DFT results

## BaTiO3 [Amm2, orthorhombic], F dopant on an O site (FO), 4e site at (0.5, 0.24, 0.27), most favorable growth conditions for the defect
r²SCAN with HSE06 band edges results
remark: further charges may be stable; By its imaginary polar vibration the perfect crystal would distort at 0 K, and these numbers are for the undistorted form
formation energy in the +1 charge state with the Fermi level at the valence band maximum: -3.35 eV

## CuAuIn2S4 [Fmm2], In vacancy, in the growth that favours it most
r²SCAN with HSE06 band edges results
formation energy in the +3 charge state with the Fermi level at the valence band maximum: 2.61 eV
formation energy in the +1 charge state with the Fermi level at the valence band maximum: 1.92 eV
formation energy in the -3 charge state with the Fermi level at the valence band maximum: 4.77 eV

## KLaS2 [R-3m, rhombohedral], Tb dopant on a La site (TbLa), at the defect's most favorable μ limit
r²SCAN+rVV10 with HSE06 band edges results
formation energy in the +2 charge state with the Fermi level at the valence band maximum: -0.22 eV
formation energy in the +1 charge state with the Fermi level at the valence band maximum: -0.20 eV
formation energy in the 0 charge state with the Fermi level at the valence band maximum: 0.14 eV

## CuHgSeBr [Pmma, orthorhombic], vacancy on the Se sublattice (VSe), chemical potential limit: equilibrium with host decomposition phases
r²SCAN+rVV10 with HSE06 band edges results
remark: further charges may be stable
formation energy in the 0 charge state with the Fermi level at the valence band maximum: 0.96 eV
formation energy in the -1 charge state with the Fermi level at the valence band maximum: 2.75 eV
formation energy in the -2 charge state with the Fermi level at the valence band maximum: 4.08 eV